Calculated properties

Crystal, Symmetry, Functional, Result
Mo2GaC, R3m, MS2, "near-Fermi-level density of states (DOS, window half-width ≈ 0.2 eV) 0.518 states/eV per atom; average vF 4.595 10⁵ m/s"
SrNiGa6, P4/mmm, r2SCAN meta-GGA, bulk modulus 76 GPa